Computed values

* Mg2 O5 W1 [Cmcm]: DFT-r2SCAN nearest-neighbour W–O distance 1.84 Å, nearest-neighbour Mg–O distance 2.00 Å
* LaPt2Al4Si [P4/nmm]: DFT-r2SCAN nearest-neighbour Pt–Si distance 2.41 Å, nearest-neighbour Pt–Al distance 2.55 Å, nearest-neighbour La–Si distance 3.23 Å
* MnPt12Al3 [P4/mmm]: DFT-r2SCAN nearest-neighbour Pt–Al distance 2.74 Å, NN Pt–Pt separation 2.74 Å, nearest-neighbour Mn–Pt distance 2.76 Å
* F12 Li1 Rb4 Zn3 [Im3̄m]: DFT-r2SCAN nearest-neighbour Zn–F distance 1.94 Å, nearest-neighbour Li–F distance 2.16 Å, nearest-neighbour Rb–F distance 2.90 Å